rVV10 predicts that Ti$_2$ZrS$_5$Se (P3m1) has a unit-cell volume (9 atoms) of 191.5 Å³ and a volume per atom of 21.28 Å³. r2SCAN predicts that potassium copper hafnium sulfide (KCuHfS$_3$) (Cmcm) has a unit-cell volume of 512.2 Å³, a number of formula units Z of 4 and a volume per atom of 21.34 Å³. PBEsol gives antiperovskite SnBa$_3$O a unit-cell volume of 156.5 Å³, a number of formula units Z of 1 and a volume per atom of 31.31 Å³. optB88-vdW predicts that Si (Pm$\bar{3}$m) has a unit-cell volume (1 atom) of 17.13 Å³ and a volume per atom of 17.13 Å³. SevenNet-l3i5 (machine-learned potential) gives lithium lanthanum arsenide (Li$_3$LaAs$_2$) (P$\bar{3}$m1) a unit-cell volume of 116.3 Å³ and a number of formula units Z of 1. r2SCAN+rVV10 gives La$_4$Te$_2$S$_3$ (Cmce) a unit-cell volume of 1003 Å³, a number of formula units Z of 4 and a volume per atom of 27.85 Å³. HSE06 gives Ca$_2$Na$_3$KSi$_2$S$_8$ (P2) a unit-cell volume of 366.7 Å³, a number of formula units Z of 1 and a volume per atom of 22.92 Å³. PET-OMat-S (machine-learned potential) predicts that yttrium scandium oxide (YSc$_3$O$_6$) (R$\bar{3}$) has a unit-cell volume (hexagonal axes) of 403.1 Å³ and a number of formula units Z of 3. LDA gives In$_5$N$_2$P$_2$As (Imm2) a unit-cell volume (20 atoms) of 419.1 Å³. PBEsol gives ordered Ba$_{0.75}$Sr$_{0.25}$O$_2$ (Imm2) a unit-cell volume (24 atoms) of 466.4 Å³. r2SCAN+rVV10 gives cesium silver selenide (CsAg$_3$Se$_2$) (C2/m) a unit-cell volume of 614.1 Å³, a number of atoms in the cell of 24 and a volume per atom of 25.59 Å³. r2SCAN predicts that Nb3Mn8Fe (P3m1) has a unit-cell volume of 168.5 Å³ and a number of formula units Z of 1.